First-principles data

With DFT (LDA), we obtain for NaBBr4 (Cmcm) a conventional cell volume (Z = 4) of 635.7 Å³.
With DFT-r2SCAN, we obtain for ScGa2AlN4 (I-4) a unit cell volume of 190.4 Å³, a number of formula units Z of 2 and a volume per atom of 11.90 Å³.
With DFT-HSE06, we obtain for D019 WIr3 (P6_3/mmc) a volume of the conventional unit cell (Z = 2) of 113.9 Å³.
With r²SCAN+D3(BJ)-ATM, we obtain for InGa3Te2Se2 (P3m1) a volume of the unit cell (8 atoms) of 230.6 Å³ and a volume per atom of 28.83 Å³.